Computed values

Crystal & Symmetry & System & Functional & Result \\
\hline
trigonal Hf$_{2}$Pd$_{4}$ZnAl & #164 & - & DFT (r2SCAN) & volume 16.8 Å³/atom \\
orthorhombic CuP$_{2}$Se & #61 & As-on-Se substitution (As$_{\mathrm{Se}}$) & r2SCAN+rVV10 with HSE06 band edges & zero phonon line (electron capture at charge 0) 0.75 eV; relaxation energy (electron capture at charge 0) 0.13 eV; mean phonon energy (electron capture at charge 0) 19 meV; lower bound on the Huang Rhys factor (electron capture at charge 0) 7.1; classical barrier to nonradiative capture (electron capture at charge 0) 0.72 eV; emission peak if radiative (electron capture at charge 0) 0.62 eV \\
orthorhombic ordered ZnSn$_{0.5}$Ge$_{0.5}$N$_{2}$ & #31 & - & hybrid DFT (HSE06) & lattice thermal conductivity along a at 300 K by the Boltzmann equation in HSE06 49.07 W/(m K); lattice thermal conductivity along b at 300 K by the Boltzmann equation in HSE06 41.26 W/(m K); lattice thermal conductivity along c at 300 K by the Boltzmann equation in HSE06 49.13 W/(m K); free path beyond which half of the heat is carried at 300 K by the Boltzmann equation in HSE06 387.6 nm; mean lattice thermal conductivity with one isotope of each element at 300 K by the Boltzmann equation in HSE06 50.05 W/(m K); share of the heat-carrying phonons' scattering that is by four-phonon collisions at 300 K by the Boltzmann equation in HSE06 3.4 % \\
Ba2AuP & Fm-3m & -1.5% biaxial strain in the (111) plane & DFT (r2SCAN) & volume 30.1 Å³/atom \\
K4MnBr6 & R-3c & - & r2SCAN+U+rVV10 and HSE06 & electronic permittivity 2.80; ionic permittivity 3.33; refractive index 1.67; birefringence 0.004; reflectance below the gap 0.063; electronic polarisability 31.2 Å³ per formula unit \\
rhombohedral InTe & #160 & - & r2SCAN+rVV10 and r2SCAN & strongest infrared line 144 cm-1; strongest infrared line's intensity 166 km/mol; total infrared intensity 192 km/mol; highest polar longitudinal frequency 206 cm-1 \\
tetragonal ordered InSb$_{0.5}$P$_{0.5}$ & #122 & free holes & HSE06 with spin–orbit coupling & Seebeck coefficient at 300 K (doping 1e+18 per cm³) 386 μV/K; Seebeck coefficient at 300 K (doping 1e+19 per cm³) 216 μV/K; Seebeck coefficient at 300 K (doping 1e+20 per cm³) 96 μV/K; Seebeck coefficient at 300 K (doping 1e+21 per cm³) 34 μV/K \\
Y2In3Ge3 & Pmmm & - & DFT (r2SCAN) & states at the Fermi level per eV per atom of its element (Y 4d) 0.46; states at the Fermi level per eV per atom of its element (In 5s) 0.083; states at the Fermi level per eV per atom of its element (In 5p) 0.29; states at the Fermi level per eV per atom of its element (Ge 4s) 0.077; states at the Fermi level per eV per atom of its element (Ge 4p) 0.37 \\
HfH2S & R3m & - & r2SCAN shifted to the HSE06 gap & theoretical onset above band gap 0.13 eV; onset of direct absorption at 10 per μm 1.25 eV; direct absorption at 589 nm 25 per μm; efficiency of an ideal solar cell 0.5 μm thick by direct absorption 28.6 % \\
IrZn2Cu4 & R3m & - & hybrid DFT (HSE06) & theoretical band gap 0.00 eV \\
tetragonal BeLiAgGeS4 & I-4, #82 & - & DFT (r2SCAN) & formation energy -0.79 eV/atom \\
tetragonal Cu$_{2}$FeGeTe$_{4}$ & #121 & - & hybrid DFT (HSE06) & theoretical least direct gap 1.15 eV \\